Computed values

YPt6Ga [P4/mmm]; r2SCAN meta-GGA; Bader partial charge averaged over Y sites 1.80 e; Bader partial charge averaged over Pt sites -0.46 e; Bader partial charge averaged over Ga sites 0.98 e
pyrochlore Pt₂In₂O₇; r2SCAN meta-GGA; Bader partial charge averaged over Pt sites 1.66 e; Bader partial charge averaged over In sites 1.97 e; Bader partial charge averaged over O sites -1.04 e
SrAgAl₄ [No. 63]; r2SCAN meta-GGA; Bader partial charge averaged over Sr sites 1.24 e; Bader partial charge averaged over Ag sites -2.25 e; Bader partial charge averaged over Al sites 0.25 e
FeAlIrO₆ [No. 163]; r2SCAN+U; Bader partial charge averaged over Fe sites 2.00 e; Bader partial charge averaged over Al sites 2.59 e; Bader partial charge averaged over Ir sites 2.27 e; Bader partial charge averaged over O sites -1.14 e